## Zr0.8Mg0.12Sr0.08OxNy glass (N/(N+O) = 0.06)
r2SCAN+rVV10 results
remark: a learned potential made the glass
harmonic specific heat at 100 K: 0.182 kJ/(kg K)
harmonic specific heat at 150 K: 0.288 kJ/(kg K)
harmonic specific heat at 200 K: 0.370 kJ/(kg K)
harmonic specific heat at 250 K: 0.429 kJ/(kg K)
harmonic specific heat at room temperature: 0.472 kJ/(kg K)
harmonic specific heat at 400 K: 0.525 kJ/(kg K)

## Sr5Bi3 [P63/mcm], Eu substituting for Sr (14-fold site), 1 in 20
DFT (PBEsol) results
remark: doubtful
total spin moment m_s of the cell: 5.15 μB